Simulation summary

Zr2NiAg intermetallic in Fm-3m by r²SCAN -> unit cell volume (16 atoms) 292.2 Å³